DFT results

[GGA-PBEsol] SnSiGe2 in Cm, no. 8: unit cell volume (24 atoms) = 593.0 Å³
[r²SCAN] Na2BaFeH6 in F-43m, no. 216: unit cell volume (40 atoms) = 456.8 Å³
[GGA-PBE] AlIn3 in Pm-3m, no. 221: unit cell volume (4 atoms) = 100.1 Å³
[HSE] TlLu3Sc4O12 in Pm, no. 6: cell volume (Z = 1) = 240.8 Å³